Simulation summary

Task: estimate the DFT (PBE) result for InW3 in Fm-3m, #225 (remark: doubtful: it includes the strain energy of another functional's geometry).
Answer: mixing enthalpy (reference states: W and In, both in space group Im-3m) 631.8 meV per atom

Task: estimate the r2SCAN+rVV10 result for Tl2PdBr4 in P4/mmm, #123.
Answer: theoretical density 5.95 g/cm^3 and cohesive energy per atom 2.87 eV atom⁻¹